Crystal  Symmetry  Theory  Electronic heat capacity coefficient γel [mJ/(mol K²)]
ThLa₃  Pm3̄m  PBEsol with the coupling to phonons  60.92
Ga₂BaGe₂  I4/mmm  PBEsol with the coupling to phonons  9.36
NaK  P6₃/mmc  PBEsol with the coupling to phonons  3.52
LiMg2Tl  Fm-3m  PBEsol with the coupling to phonons  4.15
Zn₇Ti  Fm3̄m  PBEsol with the coupling to phonons  18.63